Computed values

## YInN2 (P3m1)
LDA results
unit cell volume: 64.25 Å³
number of atoms in the cell: 4
volume per atom: 16.06 Å³

## Ag2SnGeBr6 (R3)
MACE-MPA-0+D3(BJ) (machine-learned potential) results
volume of the unit cell (hexagonal axes, 30 atoms): 877.6 Å³
volume per atom: 29.25 Å³

## Cu2SiS2Te (Imm2)
MACE-MPA-0 (machine-learned potential) results
cell volume: 249.1 Å³
number of formula units Z: 2
volume per atom: 20.75 Å³

## Fe3TlS3 (P6_3/m)
PET-OMat-S (machine-learned potential) results
unit cell volume (14 atoms): 268.1 Å³

## LaY4 (Cmmm)
PBEsol results
cell volume (Z = 2): 317.3 Å³

## Cd4SSe3 (P4/mmm)
rVV10 results
unit cell volume: 186.7 Å³
number of atoms in the cell: 8

## C15 GdCo2
r²SCAN results
volume of the unit cell (Z = 8): 375.1 Å³

## Mg4SnSiO8 (F-43m)
PBEsol results
unit cell volume: 584.0 Å³
number of atoms in the cell: 56
volume per atom: 10.43 Å³

## Ga2PbBr6 (R3)
rev-vdW-DF2 results
volume of the unit cell (hexagonal axes, 27 atoms): 898.3 Å³
volume per atom: 33.27 Å³

## Li2HgSe2 (I4/mmm)
LDA results
volume of the conventional unit cell: 224.3 Å³
number of atoms in the cell: 10

## ZnCdC2O6 (R-3)
PBE results
cell volume V (hexagonal axes): 326.3 Å³
number of atoms in the cell: 30
volume per atom: 10.88 Å³

## TaCo (Pm-3m)
LDA results
remark: not the ground state; doubtful
unit cell volume: 26.92 Å³
number of atoms in the cell: 2

## Ag3Rh3Ni6Al4 (Cm)
PBEsol results
conventional cell volume: 412.7 Å³
number of atoms in the cell: 32

## Ca6ZrO8 (Fm-3m)
PBEsol results
cell volume (60 atoms): 858.0 Å³

## Sr4Bi2S (I4/mmm)
r2SCAN+rVV10 results
cell volume V: 523.9 Å³
number of formula units Z: 2

## Be4MnN4F (I-4)
r2SCAN+rVV10 results
unit-cell volume: 162.8 Å³
number of formula units Z: 2

## 3C-GaP
AM05 results
volume of the conventional unit cell (Z = 4): 162.0 Å³
volume per atom: 20.26 Å³

## Mg3Au2In (P4/mmm)
r2SCAN+SOC results
unit-cell volume (6 atoms): 114.1 Å³

## CsCu2VS4 (Ama2)
PET-OMAD-S+D3(BJ) (machine-learned potential) results
conventional cell volume: 679.6 Å³
number of atoms in the cell: 32

## YHfRu2 (P4/mmm)
PBE results
cell volume: 73.24 Å³
number of atoms in the cell: 4
volume per atom: 18.31 Å³

## Ca2La3Mn3O12 (P1)
r2SCAN+U results
unit cell volume (Z = 1): 244.2 Å³
volume per atom: 12.21 Å³

## RbMnSb (P4/nmm)
SCAN results
cell volume V (Z = 2): 188.8 Å³
volume per atom: 31.46 Å³

## Hf4Ru3Zn (P4/mmm)
HSE03+SOC results
unit cell volume (Z = 1): 137.1 Å³

## Mn2Be3B (P6_3/mmc)
r²SCAN results
unit cell volume: 100.1 Å³
number of formula units Z: 2
volume per atom: 8.340 Å³